First-principles data

At the r2SCAN, from the elastic constants level, microcline (KAlSi3O8) shows a polycrystalline longitudinal sound velocity of 6.44 km/s, a S-wave velocity VS of the polycrystalline aggregate of 3.48 km/s and a ΘD (elastic) of 457 K. As measured, KAlSi3O8 (P-1) has a longitudinal speed of sound of 5.7 km/s (microcline, mean value for mineral), a transverse speed of sound of 3260 m/s (microcline, isotropic average, natural mineral) and a Debye temperature of 551 K (microcline, from elastic constants).

At the r2SCAN+rVV10 level, CsIr2Sb2 [I4/mmm] shows a magnetic moment of 0.00 μB/atom.

At the r2SCAN+rVV10 level, the monoclinic Mg8SbP3N12(010) surface [Cm] (remark: a learned potential puts a cut that couldn't be used 0.27 J/m² lower) shows a surface ionization potential (semilocal DFT) of 4.16 eV and an E_vac − E_CBM (semilocal DFT) of 1.13 eV.

At the r2SCAN with HSE06 band edges level, substitutional Mn on the Hf site in monoclinic Li2HfO3 [C2/c] (in the growth that favours it most) (remark: further charges may be stable) shows a formation energy at the VBM for charge state +1 of 0.11 eV, a formation energy at the VBM for charge state -1 of 4.03 eV, a formation energy at the VBM for charge state -2 of 7.98 eV and a formation energy at the VBM for charge state -3 of 14.65 eV.

According to r²SCAN, orthorhombic SrIrPt [Imma] has an ωp of 4.01 eV, a root mean square (RMS) electron velocity on the Fermi surface of 4.94 ×10⁵ m/s, a ρ0λ product of 16.8 ×10⁻¹⁶ Ω m², a minimum plasma frequency of 3.49 eV, a Drude plasma energy (maximum over directions) of 4.75 eV and a ρλ product along the best axis of 12.2 ×10⁻¹⁶ Ω m².

According to r²SCAN, CaAu6Sb2 [C2/m] has a volume of 22.7 Å³/atom.

According to BEEF-vdW, trigonal Sc2GeTe [P3m1] (P3m1 order with 25% unlike pairs) (remark: doubtful: it includes the strain energy of another functional's geometry) has an energy per atom referenced to the P63/mmc atomic arrangement of 126.8 meV/atom.

According to GGA-PBEsol, orthorhombic AlZrSc5Sn [Amm2] has a volume of 21.3 Å³/atom.